crystal, space group, method, constant-volume specific heat capacity at 298 K [J g⁻¹ K⁻¹]
stillwellite-type PrGeBO₅, "P3₁, no. 144", r²SCAN, 0.432